SnCl3F [P63/m] by r2SCAN => V_zz(Cl) 26.23 10²¹ V/m², chlorine quadrupole asymmetry parameter 0.08, ν_NQR(³⁵Cl) 25.94 MHz, magnitude of the quadrupole coupling constant (QCC) of ³⁵Cl 51.82 MHz
AgBi2S3Cl [#11] by r²SCAN+rVV10 => V_zz(Cl) -5.27 10²¹ V/m², chlorine quadrupole asymmetry parameter 0.72, ν_NQR(³⁵Cl) 5.63 MHz, magnitude of the quadrupole coupling constant (QCC) of ³⁵Cl 10.41 MHz
NbI2Cl3 [Pmmn] by r2SCAN => V_zz(Cl) 10.41 10²¹ V/m², chlorine quadrupole asymmetry parameter 0.65, ν_NQR(³⁵Cl) 11.00 MHz, magnitude of the quadrupole coupling constant (QCC) of ³⁵Cl 20.57 MHz